Q: What does GFN1-xTB (tight binding) give for RhCu₇ (P6̄m2, no. 187)?
A: The C44 is 5.63 GPa, the ν_VRH is 0.413, the polycrystalline P-wave velocity is 3.669 km/s, the S-wave velocity of the polycrystalline material is 1.410 km/s and the elastic Debye temperature θD is 192.7 K.

Task: estimate the optB86b-vdW result for CaPb2 (P-3m1).
Answer: formation energy per atom -0.3 eV atom⁻¹

Q: What does r²SCAN give for Ti4ZnRh (P4/nmm) (at 4 GPa)?
A: The volumetric change is -2.591 %.

Q: What does r2SCAN+U give for K2NiF4-type SrLaCoO₄ (I4mm, no. 107)?
A: The Sr root mean square displacement (1D RMSD) at 298 K is 0.069 angstrom, the La root mean square displacement (1D RMSD) at 298 K is 0.063 angstrom, the Co root mean square displacement (1D RMSD) at 298 K is 0.052 angstrom and the O root mean square displacement (1D RMSD) at 298 K is 0.080 angstrom.

Q: What does LDA give for AlNiF₆ (R3̄, no. 148) (on the lattice of CrNiF6)?
A: The magnetic moment per atom is 0.1 Bohr magnetons per atom.

Q: What does r2SCAN+rVV10 give for YAgP2Se6 (P-31c)?
A: The elastic tensor component C11 is 65.4 GPa, the elastic tensor component C12 is 30.4 GPa, the elastic tensor component C13 is 10.6 GPa, the elastic tensor component C33 is 29.3 GPa, the elastic tensor component C44 is 10.4 GPa and the elastic tensor component C15 is -4.0 GPa.

Q: What does HSE06+SOC give for p-type transport in InGa₄Sb₅ (R3m, no. 160)?
A: The maximum S²σ/τ at 600 K for abs(S) ≥ 100 μV/K is 6.1 ×10¹⁰ W/(m K² s) and the maximum S²σ/τ at 900 K for abs(S) ≥ 100 μV/K is 12 ×10¹⁰ W/(m K² s).

Task: estimate the r2SCAN-L result for NiRhF₆ (P312, no. 149).
Answer: magnetic moment per atom 0.4 Bohr magnetons per atom